## CaRbS (space group P4/nmm, tetragonal)
DFT (r2SCAN) results
formation energy: -1.37 eV/atom